1. monoclinic Be₂I₇Li₃ (C2, no. 5): r²SCAN+rVV10 net moment per formula unit 0.00 μB
2. AgAlCl4 (P21/c): r²SCAN+rVV10 net moment per formula unit 0.00 μB
3. SrMg(CO3)2 (R-3): r²SCAN+rVV10 net moment per formula unit 0.00 μB
4. tetragonal FNa (P4₂/m, no. 84): r²SCAN+rVV10 net moment per formula unit 0.00 μB